AgNiSc2 (space group Fm-3m, cubic) was studied in PBEsol+DMFT, where its electronic heat capacity coefficient γ equals 8.332 mJ/(mol K²).
GaCoMnTi (space group F-43m, cubic) was studied in PBEsol+DMFT, where its electronic heat capacity coefficient γ equals 47.92 mJ/(mol K²).
Cu2Ag2Co (space group I4/mmm, tetragonal) (+2% (001) biaxial strain) was studied in PBEsol+DMFT, where its electronic heat capacity coefficient γ equals 64.45 mJ/(mol K²).
Within PBEsol+DMFT, a (111)-oriented Rh3Ir surface (space group Pm-3m, cubic) (thickness t = 6.6 Å) is found to have an electronic heat capacity coefficient γ of 21.048 mJ/(mol K²).
Within PBEsol+DMFT, NbW2Mo (space group Immm) is found to have an electronic heat capacity coefficient γ of 3.992 mJ/(mol K²).
Within PBEsol+DMFT, Al6RhIr5 (space group Cmmm, orthorhombic) is found to have an electronic heat capacity coefficient γ of 7.58 mJ/(mol K²).
Within PBEsol+DMFT, MnFeGe2 (space group P4/mmm) (-0.75% biaxial strain in the (100) plane) is found to have an electronic heat capacity coefficient γ of 15.228 mJ/(mol K²).
PdCr3 (space group Pm-3n, cubic) was studied in PBEsol+DMFT, where its electronic heat capacity coefficient γ equals 20.884 mJ/(mol K²).
NbCaO3 (space group R-3m, rhombohedral) was studied in PBEsol+DMFT, where its electronic heat capacity coefficient γ equals 4.055 mJ/(mol K²).
Within PBEsol+DMFT, NbMoVCrC2 (space group P4mm) is found to have an electronic heat capacity coefficient γ of 9.072 mJ/(mol K²).
GaAlFeTa6 (space group P-6, hexagonal) (-0.5% uniaxial deformation along [0001]) was studied in PBEsol+DMFT, where its electronic heat capacity coefficient γ equals 12.906 mJ/(mol K²).
Al6Ag2CuCo6 (space group Fmmm, orthorhombic) was studied in PBEsol+DMFT, where its electronic heat capacity coefficient γ equals 99.54 mJ/(mol K²).
Within PBEsol+DMFT, a (0001)-oriented Al3Rh surface (space group P63/mmc, hexagonal) (thickness t = 3.9 Å) is found to have an electronic heat capacity coefficient γ of 11.948 mJ/(mol K²).
Al3NiCo2 (space group P3m1, trigonal) was studied in PBEsol+DMFT, where its electronic heat capacity coefficient γ equals 58.134 mJ/(mol K²).
Within PBEsol+DMFT, NbSiBi (space group P4/nmm, tetragonal) is found to have an electronic heat capacity coefficient γ of 2.412 mJ/(mol K²).
TiRuAs2O8 (space group Amm2) was studied in PBEsol+DMFT, where its electronic heat capacity coefficient γ equals 11.86 mJ/(mol K²).
Co3Ga (space group Fm-3m) was studied in PBEsol+DMFT, where its electronic heat capacity coefficient γ equals 80.80 mJ/(mol K²).
Within PBEsol+DMFT, Co2W2NbTa3 (space group Pmm2, orthorhombic) is found to have an electronic heat capacity coefficient γ of 23.000 mJ/(mol K²).
L10 PtV was studied in PBEsol+DMFT, where its electronic heat capacity coefficient γ equals 4.646 mJ/(mol K²).
α-Sr2VO4 (space group I4/mmm) was studied in PBEsol+DMFT, where its electronic heat capacity coefficient γ equals 34.580 mJ/(mol K²).
Within PBEsol+DMFT, TiHfN2 (space group Pmma, orthorhombic) is found to have an electronic heat capacity coefficient γ of 3.224 mJ/(mol K²).
Ba4Mo2S5O3 (space group C2/m) was studied in PBEsol+DMFT, where its electronic heat capacity coefficient γ equals 53.73 mJ/(mol K²).
Within PBEsol+DMFT, CoRu2Au (space group P4/mmm) is found to have an electronic heat capacity coefficient γ of 28.716 mJ/(mol K²).
Within PBEsol+DMFT, W2TiHfSi4 (space group Pmmm, orthorhombic) is found to have an electronic heat capacity coefficient γ of 10.808 mJ/(mol K²).